{"compound": "MgSb2Se4", "space_group": "C2/m", "method": "a learned potential, harmonic, at constant volume, on a structure that the potential relaxed and DFT didn't", "harmonic phonon heat capacity at 298 K calculated with a machine-learned potential [J/(mol K)]": 167.3}
{"compound": "MnCu2O4", "space_group": "Imma", "method": "PET-OMat, harmonic, at constant volume, on a structure that the potential relaxed and DFT didn't", "harmonic phonon heat capacity at 298 K calculated with a machine-learned potential [J/(mol K)]": 141.4}
{"compound": "LiH3SO5", "space_group": "Cc", "method": "a learned potential, harmonic, at constant volume, on a structure that the potential relaxed and DFT didn't", "harmonic phonon heat capacity at 298 K calculated with a machine-learned potential [J/(mol K)]": 126}
{"compound": "Li3NaS2O8", "space_group": "P-3", "method": "a learned potential, harmonic, at constant volume, on a structure that the potential relaxed and DFT didn't", "harmonic phonon heat capacity at 298 K calculated with a machine-learned potential [J/(mol K)]": 231}
{"compound": "TiCuCs3S4", "space_group": "P2/c", "method": "a learned potential, harmonic, at constant volume, on a structure that the potential relaxed and DFT didn't", "harmonic phonon heat capacity at 298 K calculated with a machine-learned potential [J/(mol K)]": 208.8}
{"compound": "Zr3Y2O9", "space_group": "P1", "method": "a learned potential, harmonic, at constant volume, on a structure that the potential relaxed and DFT didn't", "harmonic phonon heat capacity at 298 K calculated with a machine-learned potential [J/(mol K)]": 267}
{"compound": "LiNaN2O6", "space_group": "R-3", "system": "element: Li", "method": "a learned potential, harmonic, at constant volume, on a structure that the potential relaxed and DFT didn't", "harmonic phonon heat capacity at 298 K calculated with a machine-learned potential [J/(mol K)]": 160}
{"compound": "Ag2KP4", "space_group": "I4/mmm", "system": "element: K", "method": "a learned potential, harmonic, at constant volume, on a structure that the potential relaxed and DFT didn't", "harmonic phonon heat capacity at 298 K calculated with a machine-learned potential [J/(mol K)]": 156.8}
{"compound": "BaNbO2N", "space_group": "P4mm", "method": "a learned potential, harmonic, at constant volume, on a structure that the potential relaxed and DFT didn't", "harmonic phonon heat capacity at 298 K calculated with a machine-learned potential [J/(mol K)]": 99.0}
{"compound": "Pt2PaTh", "space_group": "P21/c", "method": "PET-MAD, harmonic, at constant volume, on a structure that the potential relaxed and DFT didn't", "harmonic phonon heat capacity at 298 K calculated with a machine-learned potential [J/(mol K)]": 98.0}
{"compound": "KIn2AlF6", "space_group": "R-3", "method": "a learned potential, harmonic, at constant volume, on a structure that the potential relaxed and DFT didn't", "harmonic phonon heat capacity at 298 K calculated with a machine-learned potential [J/(mol K)]": 216}
{"compound": "RbYS2", "space_group": "R3m", "method": "a learned potential, harmonic, at constant volume, on a structure that the potential relaxed and DFT didn't", "harmonic phonon heat capacity at 298 K calculated with a machine-learned potential [J/(mol K)]": 93.2}
{"compound": "SnCaLi2S4", "space_group": "I-42m", "method": "a learned potential, harmonic, at constant volume, on a structure that the potential relaxed and DFT didn't", "harmonic phonon heat capacity at 298 K calculated with a machine-learned potential [J/(mol K)]": 176.0}
{"compound": "CaAl2O4", "space_group": "P63", "experiment": "CaAl2O4 (P21/c): heat capacity = 120.6 J/(mol K) (298 K)", "method": "a learned potential, harmonic, at constant volume, on a structure that the potential relaxed and DFT didn't", "harmonic phonon heat capacity at 298 K calculated with a machine-learned potential [J/(mol K)]": 118.3}
{"compound": "In2Na", "space_group": "Imma", "method": "a learned potential, harmonic, at constant volume, on a structure that the potential relaxed and DFT didn't", "harmonic phonon heat capacity at 298 K calculated with a machine-learned potential [J/(mol K)]": 73.2}
{"compound": "RbSrAs", "space_group": "F-43m", "system": "element: Sr", "method": "a learned potential, harmonic, at constant volume, on a structure that the potential relaxed and DFT didn't", "harmonic phonon heat capacity at 298 K calculated with a machine-learned potential [J/(mol K)]": 73.2}
{"compound": "Zr5Ba5Ge2S19", "space_group": "P21/m", "method": "a learned potential, harmonic, at constant volume, on a structure that the potential relaxed and DFT didn't", "harmonic phonon heat capacity at 298 K calculated with a machine-learned potential [J/(mol K)]": 707}
{"compound": "zinc phosphate (Zn3(PO4)2)", "space_group": "P21/c", "system": "element: Zn", "experiment": "Zn3(PO4)2 (phase not stated): heat capacity = 234.1 J/(mol K) (298 K)", "method": "a learned potential, harmonic, at constant volume, on a structure that the potential relaxed and DFT didn't", "harmonic phonon heat capacity at 298 K calculated with a machine-learned potential [J/(mol K)]": 218}
{"compound": "Ta2Sn", "space_group": "Pnma", "system": "element: Sn", "method": "a learned potential, harmonic, at constant volume, on a structure that the potential relaxed and DFT didn't", "harmonic phonon heat capacity at 298 K calculated with a machine-learned potential [J/(mol K)]": 71.7}
{"compound": "CoLiF4", "space_group": "Cmmm", "method": "a learned potential, harmonic, at constant volume, on a structure that the potential relaxed and DFT didn't", "harmonic phonon heat capacity at 298 K calculated with a machine-learned potential [J/(mol K)]": 122.4}
{"compound": "LiTi4Si4", "space_group": "C2/m", "method": "a learned potential, harmonic, at constant volume, on a structure that the potential relaxed and DFT didn't", "harmonic phonon heat capacity at 298 K calculated with a machine-learned potential [J/(mol K)]": 186.3}
{"compound": "SrKAs", "space_group": "P63/mmc", "system": "element: Sr", "method": "a learned potential, harmonic, at constant volume, on a structure that the potential relaxed and DFT didn't", "harmonic phonon heat capacity at 298 K calculated with a machine-learned potential [J/(mol K)]": 72.9}
{"compound": "MgNiGe", "space_group": "Pnma", "system": "element: Ge", "method": "a learned potential, harmonic, at constant volume, on a structure that the potential relaxed and DFT didn't", "harmonic phonon heat capacity at 298 K calculated with a machine-learned potential [J/(mol K)]": 69.6}
{"compound": "Au3NiY2Ge4", "space_group": "P-4m2", "system": "element: Y", "method": "a learned potential, harmonic, at constant volume, on a structure that the potential relaxed and DFT didn't", "harmonic phonon heat capacity at 298 K calculated with a machine-learned potential [J/(mol K)]": 239}
{"compound": "Ga3PdGd6", "space_group": "Immm", "method": "a learned potential, harmonic, at constant volume, on a structure that the potential relaxed and DFT didn't", "harmonic phonon heat capacity at 298 K calculated with a machine-learned potential [J/(mol K)]": 244}
{"compound": "strontium aluminosilicate (SrAl2Si2O8)", "space_group": "P21", "system": "element: Sr", "method": "a learned potential, harmonic, at constant volume, on a structure that the potential relaxed and DFT didn't", "harmonic phonon heat capacity at 298 K calculated with a machine-learned potential [J/(mol K)]": 207}
{"compound": "lithium tetrafluoroborate (LiBF4)", "space_group": "Pmn21", "method": "a learned potential, harmonic, at constant volume, on a structure that the potential relaxed and DFT didn't", "harmonic phonon heat capacity at 298 K calculated with a machine-learned potential [J/(mol K)]": 103.2}
{"compound": "bismuth oxysulfide (Bi2O2S)", "space_group": "P-3", "method": "a learned potential, harmonic, at constant volume, on a structure that the potential relaxed and DFT didn't", "harmonic phonon heat capacity at 298 K calculated with a machine-learned potential [J/(mol K)]": 111.0}
{"compound": "Tl2Cd3C4N8", "space_group": "C2/m", "method": "a learned potential, harmonic, at constant volume, on a structure that the potential relaxed and DFT didn't", "harmonic phonon heat capacity at 298 K calculated with a machine-learned potential [J/(mol K)]": 303}
{"compound": "CoBa3O3I2", "space_group": "P-6m2", "method": "PET-OMat, harmonic, at constant volume, on a structure that the potential relaxed and DFT didn't", "harmonic phonon heat capacity at 298 K calculated with a machine-learned potential [J/(mol K)]": 207.9}
{"compound": "HgBeCl4", "space_group": "P42/m", "method": "a learned potential, harmonic, at constant volume, on a structure that the potential relaxed and DFT didn't", "harmonic phonon heat capacity at 298 K calculated with a machine-learned potential [J/(mol K)]": 130.8}
{"compound": "Cr4SrO6", "space_group": "P21/m", "method": "a learned potential, harmonic, at constant volume, on a structure that the potential relaxed and DFT didn't", "harmonic phonon heat capacity at 298 K calculated with a machine-learned potential [J/(mol K)]": 205}